Calculated properties

Within WC, MgCd₂O₃ (Immm) is found to have a cell volume V of 144.0 Å³ and a number of formula units Z of 2.
BaPd2F6 (I4/mmm) was studied in DFT (r2SCAN), where its cell volume V (18 atoms) equals 286.9 Å³.